DFT results

Crystal, Symmetry, Theory, Result
PdSn4, P4/nbm, r2SCAN, Pd-4d N(EF) per eV per Pd atom 0.23; Sn-5s N(EF) per eV per Sn atom 0.10; Sn-5p N(EF) per eV per Sn atom 0.35
rhombohedral Ba13F43Y6, R3, r2SCAN, Ba-5d N(EF) per eV per Ba atom 0.58; Y-4d N(EF) per eV per Y atom 0.21; F-2p N(EF) per eV per F atom 0.029
orthorhombic AsPPt2Rb4, Amm2, r2SCAN+rVV10, Pt-5d N(EF) per eV per Pt atom 0.28; As-4s N(EF) per eV per As atom 0.001; As-4p N(EF) per eV per As atom 0.43; P-3p N(EF) per eV per P atom 0.30
Pd2Al13, P-1, r2SCAN, Pd-4d N(EF) per eV per Pd atom 0.21; Al-3p N(EF) per eV per Al atom 0.23
triclinic Al5Mg, P1, r2SCAN, Al-3p N(EF) per eV per Al atom 0.27
orthorhombic Al5Sc2Zn, Pbam, r2SCAN, Sc-3d N(EF) per eV per Sc atom 0.58; Zn-3d N(EF) per eV per Zn atom 0.012; Al-3p N(EF) per eV per Al atom 0.18
hexagonal CaCu9Mg2, P6_3/mmc, r2SCAN, Ca-3d N(EF) per eV per Ca atom 0.33; Cu-3d N(EF) per eV per Cu atom 0.083
La7AsS5, Cmcm, r2SCAN+rVV10, La-5d N(EF) per eV per La atom 0.70; La-4f N(EF) per eV per La atom 0.13; As-4s N(EF) per eV per As atom 0.007; As-4p N(EF) per eV per As atom 0.072; S-3p N(EF) per eV per S atom 0.048